r²SCAN predicts that Sc3MgZn2 (space group P4/mmm, no. 123) has a mean Bader charge (Sc) of 1.30 e, a mean Bader charge (Mg) of -0.31 e and a mean Bader charge (Zn) of -1.79 e. r2SCAN+rVV10 predicts that CsYP2Se7 (space group C2) has a mean Bader charge (Cs) of 0.84 e, a mean Bader charge (Y) of 1.95 e, a mean Bader charge (P) of 0.53 e and a mean Bader charge (Se) of -0.55 e. r²SCAN predicts that V4CrGa (space group C2/m, no. 12) has a mean Bader charge (V) of 0.30 e, a mean Bader charge (Cr) of -0.31 e and a mean Bader charge (Ga) of -0.90 e. r²SCAN predicts that Lu5Re2O12 (space group C2/m, no. 12) has a mean Bader charge (Lu) of 2.22 e, a mean Bader charge (Re) of 2.29 e and a mean Bader charge (O) of -1.31 e. r²SCAN gives AgPdSe3 (space group C2/m, no. 12) a mean Bader charge (Ag) of 0.32 e, a mean Bader charge (Pd) of 0.25 e and a mean Bader charge (Se) of -0.19 e. r²SCAN gives Ra2SrTeO6 (space group Fm-3m, no. 225) a mean Bader charge (Ra) of 1.63 e, a mean Bader charge (Sr) of 1.60 e, a mean Bader charge (Te) of 3.40 e and a mean Bader charge (O) of -1.38 e. r²SCAN predicts that Ti2TaIr3 (space group Pmma, no. 51) has a mean Bader charge (Ti) of 1.54 e, a mean Bader charge (Ta) of 1.37 e and a mean Bader charge (Ir) of -1.49 e. r²SCAN gives BaAuZn (space group C2/m) a mean Bader charge (Ba) of 1.23 e, a mean Bader charge (Au) of -1.13 e and a mean Bader charge (Zn) of -0.10 e. r²SCAN gives CaHf4Ir5 (space group P4/mmm) a mean Bader charge (Ca) of 1.35 e, a mean Bader charge (Hf) of 1.80 e and a mean Bader charge (Ir) of -1.71 e. r²SCAN predicts that Ir2Pt (space group I4/mmm) has a mean Bader charge (Ir) of 0.07 e and a mean Bader charge (Pt) of -0.15 e. r²SCAN predicts that RhPt2B (space group Pmmn) has a mean Bader charge (Rh) of -0.01 e, a mean Bader charge (Pt) of -0.23 e and a mean Bader charge (B) of 0.47 e. r²SCAN predicts that Y5Pd2Te (space group I4/mcm) has a mean Bader charge (Y) of 1.38 e, a mean Bader charge (Pd) of -2.40 e and a mean Bader charge (Te) of -1.86 e. r2SCAN+U gives GaCrIrO6 (space group P42nm) a mean Bader charge (Ga) of 2.04 e, a mean Bader charge (Cr) of 2.02 e, a mean Bader charge (Ir) of 2.17 e and a mean Bader charge (O) of -1.04 e. r²SCAN gives AgBiSF2 (space group Cmcm, no. 63) a mean Bader charge (Ag) of 0.41 e, a mean Bader charge (Bi) of 1.94 e, a mean Bader charge (S) of -0.77 e and a mean Bader charge (F) of -0.79 e. r²SCAN predicts that Hf3In5 (space group Cmmm, no. 65) has a mean Bader charge (Hf) of 0.88 e and a mean Bader charge (In) of -0.53 e. r²SCAN predicts that LuNbO4 (space group C2/m, no. 12) has a mean Bader charge (Lu) of 2.23 e, a mean Bader charge (Nb) of 2.86 e and a mean Bader charge (O) of -1.27 e. r2SCAN+rVV10 gives La4InBiN (space group Cmcm, no. 63) a mean Bader charge (La) of 1.36 e, a mean Bader charge (In) of -1.91 e, a mean Bader charge (Bi) of -1.75 e and a mean Bader charge (N) of -1.78 e. r²SCAN predicts that Hf7Sb2As2 (space group Imm2, no. 44) has a mean Bader charge (Hf) of 1.00 e, a mean Bader charge (Sb) of -1.62 e and a mean Bader charge (As) of -1.89 e. r²SCAN gives SrAuSn2 (space group Cmcm, no. 63) a mean Bader charge (Sr) of 1.43 e, a mean Bader charge (Au) of -1.15 e and a mean Bader charge (Sn) of -0.14 e. r2SCAN+rVV10 predicts that MgZn4Te5 (space group P3m1, no. 156) has a mean Bader charge (Mg) of 1.60 e, a mean Bader charge (Zn) of 0.61 e and a mean Bader charge (Te) of -0.81 e. r²SCAN predicts that Ba3Pt2Zn3 (space group Cmcm, no. 63) has a mean Bader charge (Ba) of 1.20 e, a mean Bader charge (Pt) of -1.43 e and a mean Bader charge (Zn) of -0.24 e. r²SCAN predicts that MnNi12In3 (space group P4/mmm) has a mean Bader charge (Mn) of 0.68 e, a mean Bader charge (Ni) of -0.19 e and a mean Bader charge (In) of 0.54 e. r²SCAN predicts that PdAu2Sn3 (space group R-3c, no. 167) has a mean Bader charge (Pd) of -0.56 e, a mean Bader charge (Au) of -0.74 e and a mean Bader charge (Sn) of 0.68 e. r²SCAN predicts that Zr2NbB6 (space group P6/mmm, no. 191) has a mean Bader charge (Zr) of 1.65 e, a mean Bader charge (Nb) of 1.37 e and a mean Bader charge (B) of -0.78 e.